NaBiTe2 (R-3m) by r²SCAN -> unit cell volume (hexagonal axes, Z = 3) 396.0 Å³, volume per atom 33.00 Å³
TiTaH (P4/nmm, No. 129) by r²SCAN -> unit cell volume 74.40 Å³, number of atoms in the cell 6
In2AlGaSb4 (P3m1, No. 156) by PBEsol -> unit cell volume 254.0 Å³, number of formula units Z 1
La2CuZnSi2 (P-6m2, No. 187) by r²SCAN -> unit cell volume (6 atoms) 132.5 Å³
Cs3ScNp2Se6 (C2/m) by r²SCAN+rVV10 -> unit cell volume 773.3 Å³, number of formula units Z 2
Rb5Tc2O6 (C2/c, No. 15) by r²SCAN -> unit cell volume (52 atoms) 1104 Å³
YGaN2 (P-4m2, No. 115) by LAK -> unit cell volume (4 atoms) 60.25 Å³
Hf2CoAu (P21/m, No. 11) by r²SCAN -> unit cell volume 142.3 Å³, number of formula units Z 2
Cs2Ag2TeS (Pmma) by HSE06+D3 -> unit cell volume (12 atoms) 352.4 Å³
Ta2WNbC4 (Cmmm, No. 65) by PBEsol -> unit cell volume (16 atoms) 172.3 Å³, volume per atom 10.77 Å³
rubidium magnesium chloride (P63/mmc, No. 194) by r²SCAN+rVV10 -> unit cell volume 504.8 Å³, number of formula units Z 4, volume per atom 25.24 Å³
Bi24ReTe23Se24 (P1) by r²SCAN+rVV10 -> unit cell volume 2274 Å³, number of atoms in the cell 72, volume per atom 31.59 Å³
HfFeCu4 (F-43m, No. 216) by PBEsol -> unit cell volume 308.5 Å³, number of atoms in the cell 24, volume per atom 12.86 Å³
Pu3PN3 (R-3, No. 148) by r²SCAN -> unit cell volume (hexagonal axes, 42 atoms) 767.3 Å³, volume per atom 18.27 Å³
Pb4SSe2Te (P-4m2) by PBEsol -> unit cell volume 316.7 Å³, number of formula units Z 1
TiIr (P4/mmm, No. 123) by GAM -> unit cell volume (2 atoms) 29.89 Å³